Simulation summary

crystal  symmetry  functional  result
Sc4AgAl3  Pmmm  GGA-PBEsol  volume of the conventional unit cell 152.2 Å³; number of formula units Z 1; volume per atom 19.03 Å³
orthorhombic BaAuSn  Pnma, #62  SG4  volume of the conventional unit cell (12 atoms) 328.0 Å³
tetragonal lead indium tantalate  P4/mmm, #123  GGA-PBEsol  volume of the conventional unit cell 137.5 Å³; number of atoms in the cell 10
monoclinic Li₂CdSiS₃Te  Cm, #8  GGA-PBEsol  volume of the conventional unit cell (16 atoms) 357.0 Å³
trigonal BiMn₂F₉  P-3m1, #164  r²SCAN  volume of the conventional unit cell (Z = 1) 200.1 Å³
TiSe3  P21/m  r2SCAN+rVV10  volume of the conventional unit cell 174.0 Å³; number of formula units Z 2
monoclinic Pb₄STe₃  C2/m, #12  r2SCAN+rVV10  volume of the conventional unit cell 511.6 Å³; number of atoms in the cell 16
BaAg4Cu3F12  Im-3  r²SCAN  volume of the conventional unit cell 596.8 Å³; number of atoms in the cell 40